r2SCAN+DMFT at 600 K with a fixed double counting run on Er6MnTe2 (P-62m) (remark: 4f levels left out) finished: percentage of magnetic-ion-derived states at the poorer edge of the DMFT gap Eg, reported as 0 if Eg is zero or set by a wide band = 0.00 %, electronic heat capacity coefficient by DMFT = 24.84 mJ/(mol K²)
r2SCAN run on Au2GdLaGe2 (#156) finished: energy above the convex hull = 0.0 meV/atom, energy of cohesion = 4.69 eV per atom, total DOS at the Fermi energy = 0.16 per eV per atom, unrenormalized Sommerfeld coefficient γ0 = 2.22 mJ/(mol K²), ρ = 10.2 g/cm3, ΔHf (incl. SOC) = -0.954 eV per atom